Computed values

NiIr4In5 [P4/mmm] by r2SCAN => colour parameter L* 73, redness (a*) 3, CIELAB yellow-blue coordinate b* 5, C*_ab 6
Nd2NiMnO6 double perovskite by r2SCAN+U (remark: 4f levels left out) => energy above the convex hull 0.0 meV atom⁻¹, mass per unit volume 7.23 g/cm^3, total moment (4f moments not included) 5 μB per formula unit